Calculations on an As dopant on a Te site (As_Te) in Ge7S2Se4Te (space group No. 160) (1 in 4) with r2SCAN yield a lattice parameter along the a axis of 3.884 Å, a cell parameter along the c axis of 74.83 Å, a mean dopant–neighbour distance over the 6 closest atoms of 2.832 Å and a change in average atomic volume of -1.095 %.

With r2SCAN, we obtain for Cs4Au2PAs (space group No. 38) a lattice parameter along the a axis of 6.758 Å, a cell length b of 11.05 Å, a cell parameter along the c axis of 7.735 Å, a calculated density of 5.931 g/cm³ and a mean nearest-neighbour (NN) spacing of 3.046 Å.

With r2SCAN, we obtain for S substituting for N (site 4 of 4) in Zr8N7 (space group C2/m) (1 in 14) a lattice parameter along the a axis of 11.34 Å, a cell length b of 6.559 Å, a cell parameter along the c axis of 5.666 Å, a mean dopant–neighbour distance over the 6 closest atoms of 2.446 Å and a change in average atomic volume of 2.658 %.

Calculations on HfVO4 (space group No. 12) (+0.8% biaxial strain in the (001) plane) with HSE06 yield a lattice parameter along the a axis of 12.75 Å, a cell length b of 3.884 Å, a cell parameter along the c axis of 6.592 Å, a calculated density of 6.248 g/cm³, a mean nearest-neighbour (NN) spacing of 1.884 Å and a shortest V–X distance (X in the first shell) of 1.662 Å.